First-principles data

Within HSE06, with r2SCAN's spin-orbit correction, Mg2SnGeP4 (space group I-4) (light: 450, lifetime: 1, gap: HSE06, bands: semilocal) is found to have a calculated absorber band gap in the cell of 2.25 eV.